1. NiSe₂O₇ (P2₁, #4): r²SCAN+U+rVV10 conventional cell volume (20 atoms) 278.2 Å³
2. MgCd2S2Se (I4mm): GGA-PBEsol volume of the conventional unit cell 240.5 Å³, number of formula units Z 2, volume per atom 20.04 Å³
3. Lu₂YPt₂ (P4₂/mnm, #136): r²SCAN cell volume V (20 atoms) 452.8 Å³, volume per atom 22.64 Å³
4. VTi₃C₄ (Cmmm, #65): GGA-PBEsol conventional cell volume (16 atoms) 153.1 Å³, volume per atom 9.566 Å³
5. zinc-blende ZnSe (F-43m): rSCAN cell volume 181.7 Å³, number of formula units Z 4
6. Ni₆Zn₂Ge (P-62m, #189): GGA-PBEsol unit cell volume (9 atoms) 101.4 Å³, volume per atom 11.27 Å³
7. CsCl-type FeAl: vdW-DF3-opt2 unit-cell volume (2 atoms) 23.28 Å³
8. Co₂RuO₄ (Imma, #74): GGA-PBE unit cell volume 285.5 Å³, number of atoms in the cell 28, volume per atom 10.20 Å³
9. RbYRuH₆ (F-43m, #216): r²SCAN cell volume V (Z = 4) 416.7 Å³
10. GePdO₂ (P4/mmm, #123): GGA-PBEsol cell volume (4 atoms) 48.25 Å³
11. Mg₁₂Hf₁₁CrB₄₇C (Cm, #8): GGA-PBEsol unit cell volume (Z = 2) 1380 Å³
12. Co₂O₂(SO₄)·3H₂O (C2/c, #15): r²SCAN+rVV10 unit-cell volume (Z = 8) 1178 Å³